{"formula": "Mg3Pd6Al", "sg": "P21/m", "xc": "DFT (r2SCAN)", "unit cell volume [Å³]": 303.6, "number of formula units Z": 2}
{"formula": "RuIrCo", "sg": "Imm2", "xc": "DFT-PBE", "unit cell volume (Z = 2) [Å³]": 78.12}
{"formula": "GdAu3O6", "sg": "P-3", "xc": "PBE0", "unit cell volume (30 atoms) [Å³]": 408.3}
{"formula": "Ir2RhZn", "sg": "I-4m2", "xc": "DFT (r2SCAN)", "unit cell volume [Å³]": 110.6, "number of atoms in the cell": 8}
{"formula": "HfNbSi2O8", "sg": "I-4m2", "xc": "DFT-PBE", "unit cell volume (24 atoms) [Å³]": 261.7}
{"formula": "KI3", "sg": "R-3m", "xc": "DFT-PBE", "unit cell volume (hexagonal axes) [Å³]": 754.8, "number of atoms in the cell": 12}
{"formula": "Rb5As4", "sg": "C2/m", "xc": "DFT (r2SCAN)", "unit cell volume (18 atoms) [Å³]": 650.3}
{"formula": "InAlGaN3", "sg": "Cm", "xc": "PET-MAD-S 1.6 (machine-learned potential)", "unit cell volume (Z = 4) [Å³]": 295.8, "volume per atom [Å³]": 12.33}
{"formula": "Ti4GeC3", "sg": "P-43m", "xc": "r2SCAN+rVV10", "unit cell volume [Å³]": 122.0, "number of atoms in the cell": 8, "volume per atom [Å³]": 15.25}
{"formula": "TaAu5", "sg": "C2/m", "xc": "hybrid DFT (HSE06)", "unit cell volume (12 atoms) [Å³]": 211.3}
{"formula": "SrAg2In3", "sg": "C2/m", "xc": "DFT (r2SCAN)", "unit cell volume [Å³]": 903.6, "number of atoms in the cell": 36, "volume per atom [Å³]": 25.10}
{"formula": "CaCuF3", "sg": "P2/m", "xc": "DFT-PBE", "unit cell volume [Å³]": 90.61, "number of atoms in the cell": 5, "volume per atom [Å³]": 18.12}
{"formula": "AlNbO4", "sg": "F-43m", "xc": "hybrid DFT (HSE06)", "unit cell volume (24 atoms) [Å³]": 561.3}
{"formula": "BaCu2Bi4", "sg": "Cmmm", "xc": "r2SCAN+D3(BJ)", "unit cell volume (14 atoms) [Å³]": 390.6}
{"formula": "B2 YAu", "xc": "r2SCANh", "unit cell volume [Å³]": 46.00, "number of formula units Z": 1, "volume per atom [Å³]": 23.00}
{"formula": "WIr2Cu", "sg": "I4/mmm", "xc": "DFT (r2SCAN)", "unit cell volume (8 atoms) [Å³]": 111.7}
{"formula": "Cd3Be2S4Se", "sg": "R3m", "xc": "DFT (r2SCAN)", "unit cell volume (hexagonal axes, 30 atoms) [Å³]": 641.3}
{"formula": "C4H10N3O5P", "sg": "P-1", "xc": "r2SCAN+rVV10", "unit cell volume (46 atoms) [Å³]": 420.0}
{"formula": "Nb2RhNiCu2Al2", "sg": "P-4m2", "xc": "SG4", "unit cell volume (8 atoms) [Å³]": 110.8}
{"formula": "Ti4MoN5", "sg": "R-3m", "xc": "PET-OMAD-S (machine-learned potential)", "unit cell volume (hexagonal axes) [Å³]": 281.6, "number of formula units Z": 3}
{"formula": "Hg2Co12Si16O41Cl8", "sg": "Cm", "xc": "r2SCAN+U+rVV10", "unit cell volume (Z = 2) [Å³]": 2743}
{"formula": "Au3CuBi2In2Sn", "sg": "P3m1", "xc": "DFT (LDA)", "unit cell volume (Z = 1) [Å³]": 211.7}
{"formula": "AuSbAs", "sg": "P3m1", "xc": "DFT (r2SCAN)", "unit cell volume [Å³]": 66.07, "number of atoms in the cell": 3}
{"formula": "rock-salt CaS", "sg": "Fm-3m", "xc": "MACE-MPA-0 (machine-learned potential)", "unit cell volume (Z = 4) [Å³]": 187.5}
{"formula": "HfTaV2Ge2", "sg": "Cmcm", "xc": "MACE-MPA-0 (machine-learned potential)", "unit cell volume (24 atoms) [Å³]": 382.6, "volume per atom [Å³]": 15.94}
{"formula": "Pb2SbNbO6", "sg": "Amm2", "xc": "DFT-PBE", "unit cell volume [Å³]": 385.2, "number of atoms in the cell": 20}
{"formula": "Si3Se2S4", "sg": "Ibam", "xc": "r2SCAN+rVV10", "unit cell volume (Z = 4) [Å³]": 918.7}
{"formula": "TaSi", "sg": "Pnma", "xc": "DFT (LDA)", "unit cell volume [Å³]": 118.2, "number of atoms in the cell": 8, "volume per atom [Å³]": 14.78}
{"formula": "In2Te3", "sg": "Imm2", "xc": "PBE+D3(BJ)", "unit cell volume [Å³]": 355.1, "number of atoms in the cell": 10, "volume per atom [Å³]": 35.51}
{"formula": "YPtP", "sg": "P63/mmc", "xc": "hybrid DFT (HSE06)", "unit cell volume [Å³]": 113.0, "number of formula units Z": 2}
{"formula": "K2TeO4", "sg": "I4/mmm", "xc": "SevenNet-l3i5 (machine-learned potential)", "unit cell volume [Å³]": 221.4, "number of formula units Z": 2, "volume per atom [Å³]": 15.82}
{"formula": "NiCoO2", "sg": "R-3m", "xc": "r2SCAN+U", "unit cell volume (hexagonal axes, 12 atoms) [Å³]": 112.8, "volume per atom [Å³]": 9.400}